Rh7Ru (Fm-3m) was studied in DFT (PBEsol), where its conventional cell volume equals 431.3 Å³ and its number of formula units Z equals 4.
Within HSE06 hybrid DFT, K4RbCsI6 (C2/m) is found to have a cell volume V of 1172 Å³, a number of atoms in the cell of 24 and a volume per atom of 48.82 Å³.
AlGa2In2N5 (R3m) was studied in DFT (PBEsol), where its cell volume (hexagonal axes) equals 383.5 Å³ and its number of formula units Z equals 3.
NiK2Br6 (P-3m1) was studied in r2SCAN+rVV10, where its conventional cell volume (Z = 1) equals 261.3 Å³ and its volume per atom equals 29.03 Å³.
Within r2SCAN+SOC, CdCuHf (P4/nmm) is found to have a volume of the unit cell (Z = 2) of 111.2 Å³.
SnGe3 (C2/m) was studied in DFT (PBE), where its volume of the conventional unit cell (16 atoms) equals 429.1 Å³.
Within HSE03, Fe2NbMg (Fm-3m) (remark: doubtful) is found to have a unit cell volume (16 atoms) of 257.0 Å³.
AlAg2NaF6 (Fm-3m) was studied in r2SCAN meta-GGA, where its unit cell volume equals 492.0 Å³ and its number of formula units Z equals 4.